DFT results

DFT (r2SCAN) run on triclinic AgZn3GaS5 (space group No. 1) (remark: signs depend on the cell's orientation) finished: piezoelectric modulus d21 = 0.1 pC/N, piezoelectric modulus d22 = 0.0 pC/N, piezoelectric modulus d23 = 0.0 pC/N, piezoelectric modulus d24 = -0.2 pC/N, piezoelectric modulus d25 = -0.1 pC/N, piezoelectric modulus d26 = 4.5 pC/N